orthorhombic CaS4Sn2 (Ama2), 119Sn Mössbauer effect by r²SCAN+rVV10 => average isomer shift relative to CaSnO3 or SnO2 2.52 mm/s